{"compound": "ScLaTe3", "space_group": "Pnma, No. 62", "method": "BEEF-vdW", "total magnetic moment per formula unit [μB]": 0.00}
{"compound": "WVS2Se2", "space_group": "P-6m2, No. 187", "method": "optB88-vdW", "magnetic moment [μB/formula unit]": 0.69}
{"compound": "CrTlCl3", "space_group": "C2/c, No. 15", "method": "r2SCAN+U", "net magnetisation [μB per formula unit]": 0.00}
{"compound": "FeTlCl6", "space_group": "R-3, No. 148", "method": "SCAN", "remark": "other calculations of this phase find no net moment", "net magnetisation [μB per formula unit]": 4.94}
{"compound": "BeCN2", "space_group": "I-4m2", "method": "HSE06", "net moment [μB/formula unit]": 0.00}
{"compound": "V5Ge3N", "space_group": "P63/mcm", "method": "r²SCAN", "magnetic moment per formula unit [μB]": 0.00}
{"compound": "cesium hexafluorocobaltate(IV)", "space_group": "Fm-3m, No. 225", "method": "PBEsol+SOC", "total magnetic moment [μB/formula unit]": 1.00}
{"compound": "Li8Ti5Mn3Co8Ge8", "space_group": "I-43m", "method": "r²SCAN", "magnetic moment [μB/formula unit]": 9.00}
{"compound": "B33 NiHf", "method": "r²SCAN", "magnetic moment [μB per formula unit]": 0.00}
{"compound": "InCdPt4Tm2", "space_group": "P4/mmm, No. 123", "method": "PBE", "remark": "4f moments left out", "total spin moment [μB/formula unit]": 0.00}
{"compound": "SrRa2Si2O7", "space_group": "P-421m, No. 113", "method": "r²SCAN", "net magnetic moment [μB/formula unit]": 0.00}
{"compound": "cuprous cyanide", "space_group": "R3m, No. 160", "method": "r2SCAN+D4", "net magnetic moment [μB per formula unit]": 0.00}
{"compound": "Zn2RaAs2", "space_group": "I4/mmm, No. 139", "method": "r²SCAN", "M_tot per f.u. [Bohr magnetons]": 0.00}
{"compound": "VMoSe4", "space_group": "P-6m2, No. 187", "method": "PBEsol+SOC", "magnetic moment per formula unit [μB]": 0.86}
{"compound": "CuP3Se2S6", "space_group": "P21212, No. 18", "method": "r²SCAN", "magnetic moment [μB per formula unit]": 0.00}
{"compound": "Mn2PbBaO6", "space_group": "P-6m2, No. 187", "method": "LDA", "remark": "another spin order may be lower", "total spin moment per formula unit [μB]": 5.82}
{"compound": "Ti5NbFe4", "space_group": "P4/mmm", "method": "r²SCAN", "magnetic moment [μB per formula unit]": 0.00}
{"compound": "GaBaKTe5", "space_group": "I4/mcm, No. 140", "method": "r2SCAN+rVV10", "magnetic moment per formula unit [μB]": 0.00}
{"compound": "LuLi8O6", "space_group": "R-3, No. 148", "method": "r²SCAN", "net moment per formula unit [μB]": 1.00}
{"compound": "Fe2LiO3", "space_group": "P-1, No. 2", "method": "r2SCAN+U", "magnetic moment [μB/formula unit]": 0.00}
{"compound": "MoInO4", "space_group": "I41md", "method": "r²SCAN", "remark": "another spin order may be lower", "magnetic moment [μB per formula unit]": 1.00}
{"compound": "BeSi2CN2", "space_group": "I-4m2, No. 119", "method": "r2SCAN+rVV10", "total spin moment per formula unit [μB]": 0.00}
{"compound": "K2Rb2CsBr5", "space_group": "C2/m, No. 12", "method": "r²SCAN", "total magnetic moment [μB per formula unit]": 0.00}
{"compound": "TiBaRa2O5", "space_group": "I4/mcm, No. 140", "method": "r²SCAN", "net magnetic moment [μB/formula unit]": 0.00}